DFT results

We ran sX-LDA on Ca3STe2 (space group No. 194) and found that its calculated band gap is 2.07 eV.
We ran r2SCAN on La4Ge3S12 (space group No. 161) and found that its distance to the next valence band is 0.00 eV.
We ran r2SCAN+rVV10 on BaCaAg2As2 (space group No. 164) and found that its mean electron effective mass is 0.34 electron masses.
When La2Ru2In3 (space group No. 2) is calculated with r2SCAN, the elastic constant (C11) is 128 GPa, the elastic constant (C12) is 66.5 GPa, the elastic constant (C13) is 73.3 GPa, the elastic constant (C22) is 139 GPa, the elastic constant (C23) is 47.8 GPa and the elastic constant (C33) is 106 GPa.
We ran r2SCAN on La3O4Te (space group No. 123) and found that its reflectance (450 nm) is 8 %, its reflectance (550 nm) is 5 %, its reflectance (633 nm) is 9 % and its reflectance (650 nm) is 12 %.
When Nb5N6(0001) [P63/mcm]/PbSe(111) [Fm-3m] is calculated with r2SCAN+rVV10, the shortest distance across is 2.49 Å and the interface dipole is 0.371 eV.
When Na2NiF5 (space group No. 15) is calculated with r2SCAN+U, the electrons per atom (filled shells, Ni 3d) is 7.9, the band centre from the valence band top (filled shells, Ni 3d) is -2.80 eV, the electrons per atom (filled shells, F 2p) is 5.7 and the band centre from the valence band top (filled shells, F 2p) is -2.21 eV.
When BaOs2P2 (space group No. 139) is calculated with r2SCAN, the calculated band gap is 0.00 eV.